Crystal  Symmetry  Method  Result
B6Gd2Os  #55  r²SCAN  DOS(E_F) (with SOC) 0.06 per eV per atom
Ag3AuMg  #63  r²SCAN  DOS(E_F) (with SOC) 0.26 per eV per atom
AlPd9Sn2  #123  r²SCAN  DOS(E_F) (with SOC) 0.60 per eV per atom
MgPPt2  #62  r²SCAN  DOS(E_F) (with SOC) 0.22 per eV per atom; atomisation energy per atom including spin-orbit effects 4.53 eV per atom
In4IrLa2Pt  #38  r²SCAN  DOS(E_F) (with SOC) 0.60 per eV per atom
AsBiSb2Y4  #10  r²SCAN+rVV10  DOS(E_F) (with SOC) 0.11 per eV per atom
HfNi4P2  #136  r²SCAN  DOS(E_F) (with SOC) 0.77 per eV per atom; atomisation energy per atom including spin-orbit effects 5.24 eV per atom
Bi2InTe4  #166  r²SCAN+rVV10  DOS(E_F) (with SOC) 0.67 per eV per atom
Hf8In  #139  r²SCAN  DOS(E_F) (with SOC) 0.85 per eV per atom
Cu2SiTe4  #111  r²SCAN+rVV10  DOS(E_F) (with SOC) 0.57 per eV per atom
As2BrCl2Hg6  #2  r²SCAN+rVV10  DOS(E_F) (with SOC) 0.07 per eV per atom
PtSnTe  #29  r²SCAN  DOS(E_F) (with SOC) 0.007 per eV per atom
AuBaSr3  #221  r²SCAN  DOS(E_F) (with SOC) 0.91 per eV per atom
Mg2Rh3Sb  #65  r²SCAN  DOS(E_F) (with SOC) 0.40 per eV per atom
BaPt5Si12  C2/m  r²SCAN  DOS(E_F) (with SOC) 0.16 per eV per atom
Si5Ta4V2  #72  r²SCAN  DOS(E_F) (with SOC) 0.53 per eV per atom; atomisation energy per atom including spin-orbit effects 6.30 eV per atom